Crystal & Space group & Functional & Result \\
\hline
TaCu₂AgSe₄ & P-42m & r²SCAN & unit cell volume (8 atoms) 199.7 Å³ \\
Sc5In6 & Immm & GGA-PBEsol & unit cell volume (Z = 2) 497.9 Å³ \\
MnCo₂Si & P4/mmm & r²SCAN & unit cell volume (Z = 1) 43.80 Å³; volume per atom 10.95 Å³ \\
HfZn₂O₄ & R-3 & HSE06 & unit cell volume (hexagonal axes, Z = 18) 1683 Å³ \\
La2Au & P-3m1 & PET-OMat-S (machine-learned potential) & unit cell volume (3 atoms) 100.0 Å³ \\
Sr2Sn2Bi & Cmmm & PET-OMAD-S (machine-learned potential) & unit cell volume (10 atoms) 324.9 Å³ \\
Rb2AgF4 & I4/mmm & r²SCAN & unit cell volume 266.0 Å³; number of atoms in the cell 14; volume per atom 19.00 Å³ \\
Ga₃InN₄ & P3m1 & GFN1-xTB (tight binding) & unit cell volume 111.4 Å³; number of formula units Z 1; volume per atom 13.92 Å³ \\